DFT results

| crystal | symmetry | theory | result |
|---|---|---|---|
| AgBiS2 | R-3m | GGA-PBEsol | conventional cell volume (hexagonal axes, 12 atoms) 254.7 Å³ |
| Ga2GeO5 | #58 | r²SCAN+rVV10 | volume of the unit cell (32 atoms) 389.8 Å³; volume per atom 12.18 Å³ |
| MgMnSe2 | #115 | PBE+U | unit cell volume (Z = 1) 107.9 Å³ |
| Cu2CdGeTe2S2 | #5 | r²SCAN | unit cell volume (16 atoms) 381.6 Å³; volume per atom 23.85 Å³ |
| CsGaSe3 | P21/c | r²SCAN+rVV10 | unit cell volume 634.2 Å³; number of atoms in the cell 20; volume per atom 31.71 Å³ |
| PdS | #194 | rVV10 | unit cell volume 68.36 Å³; number of atoms in the cell 4; volume per atom 17.09 Å³ |
| gahnite (ZnAl2O4) | - | WC | cell volume V (56 atoms) 535.6 Å³ |
| ZrNbAs | #139 | r²SCAN+rVV10 | unit cell volume (Z = 4) 219.4 Å³; volume per atom 18.28 Å³ |
| Ge2Te | #12 | GGA-PBEsol | conventional cell volume 635.9 Å³; number of formula units Z 8 |
| MgTa2S6 | #12 | GGA-PBEsol | unit cell volume (Z = 2) 450.5 Å³; volume per atom 25.03 Å³ |
| Al2TeSe2 | P1 | HSE | cell volume (Z = 2) 278.1 Å³; volume per atom 27.81 Å³ |
| cubic TlCaF3 | - | r²SCAN | volume of the unit cell 88.22 Å³; number of formula units Z 1 |
| MgSi5C5 | #156 | r²SCAN | unit cell volume (Z = 1) 118.4 Å³ |
| Ir2RhS8 | #2 | PET-OMAD-S (machine-learned potential) | volume of the unit cell 176.6 Å³; number of atoms in the cell 11 |
| Sr2TiPtO6 | #87 | HSE | conventional cell volume (Z = 2) 239.1 Å³ |
| EuZn2P2 | #164 | PBE0 | conventional cell volume (5 atoms) 101.2 Å³ |